Simulation summary

crystal, space group, functional, result
Zn2HgSe2Te, "Cm, no. 8", PBEsol, isotropic shear modulus μ (Hill approximation) 21.96 GPa; aggregate Young's modulus Y (VRH) 58.21 GPa; Poisson's ratio ν_H in the Hill approximation 0.325; longitudinal acoustic velocity (polycrystalline average) 3.601 km s⁻¹; polycrystalline transverse sound velocity 1.833 km s⁻¹
H2InI2Br3, P1, MACE-MPA-0+D3(BJ) (machine-learned potential), isotropic shear modulus μ (Hill approximation) 4.03 GPa; aggregate Young's modulus Y (VRH) 9.92 GPa; maximum phonon frequency at Γ (simulation cell) 1852 1/cm; energy relative to the composition-weighted average of H2InI5 and H2InBr5 in their P1 forms 6.615 meV/atom; Poisson's ratio ν_H in the Hill approximation 0.230
LaYLuF3Br6, Cm, PET-MAD-S 1.6+D3(BJ) (machine-learned potential), isotropic shear modulus μ (Hill approximation) 14.21 GPa; aggregate Young's modulus Y (VRH) 35.78 GPa; maximum phonon frequency at Γ (simulation cell) 502.1 1/cm; energy relative to the composition-weighted average of YLu2F3Br6 and La2YF3Br6 in their C2/m forms 4.075 meV/atom; Poisson's ratio ν_H in the Hill approximation 0.259
ZrFeNi6, "P4/mmm, no. 123", EAM (force field), isotropic shear modulus μ (Hill approximation) 62.48 GPa; aggregate Young's modulus Y (VRH) 166.1 GPa; elastic tensor component C11 266.9 GPa; elastic tensor component C12 71.85 GPa; elastic tensor component C13 143.3 GPa; elastic tensor component C33 209.1 GPa
Mo6SnPt, Pm-3, PET-OMAD-S (machine-learned potential), isotropic shear modulus μ (Hill approximation) 116.2 GPa; aggregate Young's modulus Y (VRH) 301.3 GPa; maximum phonon frequency at Γ (simulation cell) 255.8 1/cm; energy relative to the composition-weighted average of Mo3Sn and Mo3Pt in their Pm-3n forms -18.26 meV/atom; Poisson's ratio ν_H in the Hill approximation 0.297; longitudinal acoustic velocity (polycrystalline average) 5.841 km s⁻¹
KY2NbO6, "R3, no. 146", MACE-MPA-0 (machine-learned potential), isotropic shear modulus μ (Hill approximation) 44.75 GPa; aggregate Young's modulus Y (VRH) 116.7 GPa; elastic tensor component C11 183.9 GPa; elastic tensor component C12 89.88 GPa; elastic tensor component C13 54.40 GPa; elastic tensor component C33 144.0 GPa
ErZrCo2, Amm2, MACE-MPA-0 (machine-learned potential), isotropic shear modulus μ (Hill approximation) 30.49 GPa; aggregate Young's modulus Y (VRH) 82.96 GPa; ΔE relative to P4/mmm 23.47 meV/atom; Poisson's ratio ν_H in the Hill approximation 0.361; longitudinal acoustic velocity (polycrystalline average) 3.999 km s⁻¹; polycrystalline transverse sound velocity 1.867 km s⁻¹
Sn3GeSi10, R3m, PET-MAD-S 1.6 (machine-learned potential), isotropic shear modulus μ (Hill approximation) 38.74 GPa; aggregate Young's modulus Y (VRH) 98.46 GPa; elastic tensor component C11 129.5 GPa; elastic tensor component C12 44.10 GPa; elastic tensor component C13 37.82 GPa; elastic tensor component C33 146.3 GPa
ordered Rb0.5Na0.5BaP, "P-4m2, no. 115", PET-OMat-S (machine-learned potential), isotropic shear modulus μ (Hill approximation) 7.99 GPa; aggregate Young's modulus Y (VRH) 21.74 GPa; elastic tensor component C11 37.20 GPa; elastic tensor component C12 26.68 GPa; elastic tensor component C13 14.34 GPa; elastic tensor component C33 48.31 GPa
TaW3, "Cmcm, no. 63", EAM (force field), isotropic shear modulus μ (Hill approximation) 130.0 GPa; aggregate Young's modulus Y (VRH) 337.1 GPa; Poisson's ratio ν_H in the Hill approximation 0.296; longitudinal acoustic velocity (polycrystalline average) 4.906 km s⁻¹; polycrystalline transverse sound velocity 2.640 km s⁻¹; Debye characteristic temperature from elastic data 346.1 K
CrRh2, "Cm, no. 8", MACE-MPA-0 (machine-learned potential), isotropic shear modulus μ (Hill approximation) 118.6 GPa; aggregate Young's modulus Y (VRH) 298.6 GPa; Poisson's ratio ν_H in the Hill approximation 0.259; longitudinal acoustic velocity (polycrystalline average) 5.867 km s⁻¹; polycrystalline transverse sound velocity 3.346 km s⁻¹; Debye characteristic temperature from elastic data 465.3 K
Pt2NiCu3, I41/amd, MACE-MPA-0 (machine-learned potential), isotropic shear modulus μ (Hill approximation) 57.25 GPa; aggregate Young's modulus Y (VRH) 154.2 GPa; elastic tensor component C11 203.9 GPa; elastic tensor component C12 149.6 GPa; elastic tensor component C13 147.1 GPa; elastic tensor component C33 217.0 GPa